## Cs₂As₃ [No. 69]
r2SCAN+rVV10 results
electron mass (along c): 0.43 m_e
electron mass (along b): 0.94 m_e
electron mass (along a): 1.9 m_e

## C₁₀H₁₄MnN₄O₈ [No. 2]
r2SCAN+rVV10 results
electron mass (at 16° from the normal to the ab plane): 1.7 m_e
electron mass (at 20° from the normal to the bc plane): 4.4 m_e
electron mass (along b): 7.0 m_e